With r2SCAN+D3(BJ), we obtain for Br₂ClK₃ (Cmcm, orthorhombic) (remark: doubtful: it includes the strain energy of another functional's geometry) a formation energy per atom of -2.17 eV atom⁻¹.

With r²SCAN, we obtain for CuPd₃Zn (Cmcm, orthorhombic) a 450 nm reflectance of 55 %, a 550 nm reflectance of 58 %, a 633 nm reflectance of 62 % and a 650 nm reflectance of 62 %.